trigonal SnGe$_{7}$ [P3m1, trigonal] | PET-MAD-S 1.6 (machine-learned potential) | unit-cell volume: 196.6 Å³ | number of formula units Z: 1 | volume per atom: 24.57 Å³
ScSbSeTe2 [C2/m] | r²SCAN+D3(BJ) | unit cell volume (20 atoms): 600.9 Å³
hexagonal SnAuV$_{4}$C$_{2}$ [P-6m2, hexagonal] | GGA-PBEsol | cell volume V (Z = 1): 100.7 Å³
trigonal TiHf$_{3}$S$_{8}$ [P-3m1, trigonal] | rev-vdW-DF2 | unit cell volume: 249.3 Å³ | number of formula units Z: 1 | volume per atom: 20.77 Å³
monoclinic Ca$_{5}$Ge$_{3}$O$_{11}$ [C2/m, monoclinic] | HSE | unit cell volume (Z = 4): 1049 Å³
monoclinic Ga$_{2}$Ag$_{2}$ScZr [C2/m, monoclinic] | r²SCAN | unit cell volume (Z = 2): 220.9 Å³ | volume per atom: 18.41 Å³
tetragonal FeRhSr$_{2}$Si$_{2}$ [P-4m2, tetragonal] | GGA-PBEsol | cell volume V: 137.9 Å³ | number of atoms in the cell: 6
orthorhombic W$_{2}$Ta [Fmmm, orthorhombic] | GGA-PBEsol | unit-cell volume (Z = 4): 194.8 Å³ | volume per atom: 16.24 Å³
Hf2Mo2N [Fd-3m] | r²SCAN | unit cell volume: 1858 Å³ | number of atoms in the cell: 120
rhombohedral Al$_{2}$LaBO$_{6}$ [R32, rhombohedral] | GGA-PBEsol | unit cell volume (hexagonal axes, 30 atoms): 298.6 Å³ | volume per atom: 9.953 Å³
orthorhombic Zn$_{8}$Cu$_{3}$CoMn$_{4}$ [Fmmm, orthorhombic] | SevenNet-0 (machine-learned potential) (remark: doubtful: it relaxed to a cell whose proportions differ from the given one's by over 8%) | unit cell volume (Z = 4): 847.3 Å³
InGeO3 [P-31m] | r²SCAN+rVV10 | unit cell volume (10 atoms): 144.9 Å³ | volume per atom: 14.49 Å³
K2TlBrF4 [P4/mmm] | r²SCAN | volume of the unit cell: 148.2 Å³ | number of atoms in the cell: 8
monoclinic Bi$_{4}$S$_{3}$Te$_{3}$ [Cm, monoclinic] | DFT-LDA | unit-cell volume: 570.0 Å³ | number of formula units Z: 2 | volume per atom: 28.50 Å³
NbSTe [P-6m2] | PBE+D3(BJ) | unit cell volume: 129.1 Å³ | number of atoms in the cell: 6
Hf3ZrRu2 [P4/mmm] | r²SCAN | volume of the conventional unit cell (6 atoms): 112.1 Å³